1. Hg2GeF6 [R3m]: HSE06 with spin-orbit coupling Eg,dir − Eg (HSE06+SOC) 0.50 eV, HSE06 band gap reduction due to spin-orbit coupling 0.03 eV